According to r2SCAN, Ni6CdZnB4 (space group C2/m) has a B_0 of 195 GPa.
At the r²SCAN+rVV10 level, GaHCl2 (space group C2/c, no. 15) shows a magnitude of C_Q(H) of 0.084 MHz and a highest pure quadrupole resonance frequency of hydrogen of 0.063 MHz.
According to r²SCAN with HSE06 band edges, Se_P in calcium monophosphide (space group P-62m, no. 189) (site 4h at 1/3 2/3 0.2, in the growth that favours it most) (remark: further charges may be stable) has a ΔH_f (E_F = E_VBM + E_g/2) of 1.02 eV.
At the r²SCAN+U level, Cs2NiPu3O12 (space group P-1) shows an average Bader volume of Cs of 38.4 Å3, an average Bader volume of Ni of 8.5 Å3, an average Bader volume of Pu of 13.5 Å3 and an average Bader volume of O of 15.2 Å3.
At the r2SCAN level, Hf3Pt12Ga (space group P4/mmm) shows a R(450 nm) of 59 %, a R(550 nm) of 57 %, a R(633 nm) of 61 % and a R(650 nm) of 60 %.
At the r2SCAN level, RbBa2PuO6 (space group P21/c) shows a hole effective mass along the b axis of 4.2 mₑ, a hole effective mass m_h* at 4° from [100] of 4.6 mₑ and a hole effective mass at 4° from the c* axis of 5.3 mₑ.
At the r²SCAN+rVV10 with HSE06 band edges level, the Mg2SiO4 (100)/V (110) interface shows a Φ_Bn of 2.36 eV.
At the r2SCAN level, ordered CaMg0.5Zn0.5 (space group P4/mmm, no. 123) shows a volume per atom of 27.7 Å³/atom.
At the r2SCAN level, a Ca5Si3/Si (110) Schottky contact, with segregated Er shows an interfacial energy of 0.17 J m-2.
At the r²SCAN+rVV10 level, amorphous zinc gallium oxide (Ga/(Zn+Ga) = 0.23) (remark: a learned potential made the glass) shows a density of 5.397 g cm⁻³, a Young's modulus of elasticity of 92.847 GPa, a mean coordination of the cations of 4.200, an average bond distance of 1.958 angstrom and a formation energy relative to the pure elements of -1.664 eV/atom.
According to r²SCAN+rVV10, wolframite-type magnesium molybdate (-1.2% biaxial strain in the (001) plane) has a strain energy of 2.607 meV per atom and a mean in-plane stress (negative in compression) of -3.271 GPa.
At the r2SCAN level, ordered Mo0.5W0.5RuNi2Si5 (space group C2, no. 5) shows a density of 6.497 g cm⁻³, a nearest-neighbor distance averaged over all atoms of 2.363 angstrom, a lattice parameter a of 5.536 angstrom, a b-axis lattice constant of 16.63 angstrom, a unit cell dimension c of 5.540 angstrom and a lattice parameter β (conventional cell) of 91.02 degrees.